Simulation summary

| compound | space group | case | theory | magnetic-ion contribution to the states at the poorer edge of the DMFT gap (0 if there is no gap or a wide band sets it) [%] |
|---|---|---|---|---|
| V2Pd3 | Immm | u: 5.2, double counting: fixed, bands: pbesol, kelvin: 600 | PBEsol+DMFT at 600 K with U = 5.2 eV and a fixed double counting | 0.00 |